DFT results

Task: estimate the DFT (r2SCAN) result for IrSbTe [P213] (+2% (111) biaxial strain).
Answer: average volume per atom 22.9 Å³/atom